Calculated properties

ruarsite (RuAsS)
functional: PET-MAD-S 1.6 (machine-learned potential)
unit-cell volume (Z = 4): 195.5 Å³

GeReO4 (space group I41md)
functional: r²SCAN
unit-cell volume (Z = 4): 248.2 Å³

V₂MnRu₂Ir (space group I4/mmm)
functional: PBEsol
remark: not the ground state
unit-cell volume (24 atoms): 319.2 Å³

NbWSSe₃ (space group P3m1)
functional: GFN1-xTB (tight binding)
unit-cell volume (Z = 1): 107.0 Å³

PbTa₂O₆ (space group Cmm2)
functional: r²SCAN
unit-cell volume (Z = 4): 501.5 Å³

SrIn₃ (space group R-3m)
functional: PET-OMat-S (machine-learned potential)
remark: doubtful: it relaxed to a cell whose proportions differ from the given one's by over 8%
unit-cell volume (hexagonal axes, Z = 3): 371.7 Å³

cubic Na₂MoO₄
functional: HSE06
unit-cell volume: 758.2 Å³
number of formula units Z: 8

Mn₂Co₂NiRhSn₂ (space group R3m)
functional: r²SCAN
unit-cell volume (hexagonal axes): 337.9 Å³
number of formula units Z: 3
volume per atom: 14.08 Å³

BAs (space group Fmm2)
functional: vdW-DF-cx
unit-cell volume: 150.6 Å³
number of formula units Z: 4

WVC₂ (space group Pmm2)
functional: HSE06
unit-cell volume: 38.68 Å³
number of formula units Z: 1

Fe₄CoNi₃ (space group P4/mmm)
functional: r²SCAN
unit-cell volume (Z = 1): 90.24 Å³
volume per atom: 11.28 Å³

UPS (space group P4/nmm)
functional: PBEsol
unit-cell volume: 107.1 Å³
number of formula units Z: 2

Mg₂GaPN₄ (space group Pc)
functional: r2SCAN+rVV10
unit-cell volume: 175.2 Å³
number of atoms in the cell: 16
volume per atom: 10.95 Å³

Ir₂CoNi₅Si₈ (space group Pm)
functional: PET-OMAD-S (machine-learned potential)
unit-cell volume (Z = 1): 199.0 Å³

chalcopyrite CdGeAs₂
functional: OFR2
unit-cell volume (Z = 4): 396.6 Å³

Na2In2GeSe6 (space group Cc)
functional: r2SCAN+D3
unit-cell volume (Z = 4): 1247 Å³